DFT results

## CaC2-III (space group C2/m)
DFT-r2SCAN results
electrons per atom (filled shells, C 2p): 3.3
band centre from the valence band top (filled shells, C 2p): -1.59 eV

## SmNaS2 (space group #166), for T = 600 K
DFT-r2SCAN results
cubic forces at classical thermal displacements percent of harmonic: 29
four phonon percent of heat carrying phonons scattering: 17
tunnelling percent of conductivity: 8

## Pd2MgBa2 (space group #12)
DFT-r2SCAN results
plasma frequency: 2.47 eV
rms Fermi velocity: 3.72 ×10⁵ m/s
resistivity times mean free path: 32.6 ×10⁻¹⁶ Ω m²
lowest plasma frequency: 2.31 eV
highest plasma frequency: 2.61 eV
resistivity times mean free path along best axis: 30.2 ×10⁻¹⁶ Ω m²

## Al2InAuBa (space group #107)
DFT-r2SCAN results
remark: metallic, and in good metals electrons carry most of the heat
bulk over shear modulus: 1.79
longitudinal sound speed: 3.92 km/s
transverse sound speed: 2.22 km/s
mean sound speed: 2.47 km/s
Debye temperature: 253 K
minimum lattice thermal conductivity: 0.55 W/(m K)

## A15 AuV3, constrained to the V3Ga lattice
MACE-MPA-0 (machine-learned potential) results
lowest optical phonon at the zone centre (negative if imaginary): 85.96 cm⁻¹

## AmLi2O3 (space group #65)
DFT-r2SCAN results
nearest neighbours (Li–O): 1.90 Å
nearest neighbours (Am–O): 2.21 Å

## ZrNi2Sr2S5 (space group #12), for T = 300 K
DFT-r2SCAN results
lattice thermal conductivity (a): 1.6 W/(m K)
lattice thermal conductivity (b): 2.7 W/(m K)
lattice thermal conductivity (c): 1.3 W/(m K)

## TaAlBaO5 (space group #15), positive charge carriers (holes)
r2SCAN + spin-orbit coupling results
Seebeck coefficient at 300 K (doping 1e+18 per cm³): 708 μV/K
Seebeck coefficient at 300 K (doping 1e+19 per cm³): 510 μV/K
Seebeck coefficient at 300 K (doping 1e+20 per cm³): 315 μV/K
Seebeck coefficient at 300 K (doping 1e+21 per cm³): 137 μV/K

## Pd4Sc3Ge2Si2 (space group #71)
DFT-r2SCAN results
remark: metallic, and in good metals electrons carry most of the heat
bulk over shear modulus: 1.93
longitudinal sound speed: 5.85 km/s
transverse sound speed: 3.24 km/s
mean sound speed: 3.61 km/s
Debye temperature: 421 K
minimum lattice thermal conductivity: 1.1 W/(m K)

## NdSe2 (space group #129)
DFT-r2SCAN results
interband ε2 (0.5 eV): 1.3
interband ε2 (0.75 eV): 0.51
interband ε2 (1 eV): 0.59
interband ε2 (1.25 eV): 0.79
interband ε2 (1.5 eV): 1.1
interband ε2 (2 eV): 1.6

## CrSbS4 (space group #12), for T = 300 K
r2SCAN+rVV10 results
frequency below which heat is carried (50%): 68 cm-1
frequency below which heat is carried (90%): 146 cm-1

## Sc14HfNb (space group Amm2)
DFT-r2SCAN results
resistivity times mean free path along worst axis: 38.2 ×10⁻¹⁶ Ω m²
spin polarisation of current: 27 %